r2SCAN+rVV10 predicts that AgCuHgGeSe4 in I-4, no. 82 has a unit cell volume of 390.7 Å³ and a number of formula units Z of 2. GGA-PBE gives beta-tin-type InSb in I-4m2 a unit cell volume of 113.3 Å³, a number of atoms in the cell of 4 and a volume per atom of 28.33 Å³. MACE-MPA-0 (machine-learned potential) predicts that Hf3TiCN3 in Pm-3m, no. 221 has a volume of the conventional unit cell of 90.65 Å³ and a number of formula units Z of 1. HSE06+D3 predicts that NbSe2Br2 in C2/m, no. 12 has a unit-cell volume (Z = 4) of 522.2 Å³. HISS+SOC predicts that In2Ga2PAs3 in P3m1, no. 156 has a unit cell volume (8 atoms) of 195.6 Å³. r2SCAN+rVV10 gives Ba2TaSbP2 in Pnma a cell volume of 757.2 Å³ and a number of atoms in the cell of 24. GGA-PBE gives AlB2-type ScB2 in P6/mmm a conventional cell volume (Z = 1) of 30.02 Å³ and a volume per atom of 10.01 Å³. MACE-MPA-0 (machine-learned potential) predicts that LiCuBi2S6 in R3 has a cell volume V (hexagonal axes) of 651.6 Å³ and a number of formula units Z of 3. r²SCAN gives ScV7O19 in P6_3mc, no. 186 a conventional cell volume (54 atoms) of 1009 Å³. r²SCAN predicts that MgZnSe2 in Pmc21 has a unit cell volume of 195.8 Å³, a number of atoms in the cell of 8 and a volume per atom of 24.47 Å³. GFN1-xTB (tight binding) predicts that Ga4As3P in Cm, no. 8 has a volume of the unit cell of 377.5 Å³ and a number of formula units Z of 2. PET-OMAD-S (machine-learned potential) predicts that chalcopyrite CuTlSe2 has a cell volume of 401.4 Å³, a number of formula units Z of 4 and a volume per atom of 25.09 Å³.